Calculated properties

According to r2SCAN, Cd2Cr3IrS8 in C2/m has a unit cell volume (Z = 2) of 538.4 Å³.
According to r2SCAN, YTiN in Cmm2 has a unit cell volume (Z = 48) of 2344 Å³.
At the PBE level, Si3Se2O4 in C2 shows a unit cell volume of 326.8 Å³ and a number of formula units Z of 2.
At the r2SCAN+D3(BJ) level, Hf3TaSe8 in P2/m shows a unit cell volume (12 atoms) of 291.3 Å³.
According to r2SCAN, MgMnPF in P4/nmm has a unit cell volume of 112.2 Å³ and a number of atoms in the cell of 8.
According to rev-vdW-DF2, HgZnSe2 in R3m has a unit cell volume (hexagonal axes) of 316.3 Å³ and a number of formula units Z of 3.
According to r2SCAN, Zr3RuSi3 in C2/m has a unit cell volume (28 atoms) of 481.5 Å³.
At the PBE level, HfZrRuN3 in P2_1/m shows a unit cell volume of 137.5 Å³ and a number of formula units Z of 2.
At the PBE level, copper aluminium ditelluride (CuAlTe2) in R3m shows a unit cell volume (hexagonal axes) of 347.5 Å³, a number of atoms in the cell of 12 and a volume per atom of 28.96 Å³.
At the PBEsol level, InAlP2 in P3m1 shows a unit cell volume of 91.19 Å³, a number of formula units Z of 1 and a volume per atom of 22.80 Å³.
At the MACE-MPA-0 (machine-learned potential) level, Ge2SiC in R3m shows a unit cell volume (hexagonal axes) of 194.6 Å³ and a number of formula units Z of 3.
According to GFN1-xTB (tight binding), SiGe in I-4m2 has a unit cell volume of 71.48 Å³, a number of atoms in the cell of 4 and a volume per atom of 17.87 Å³.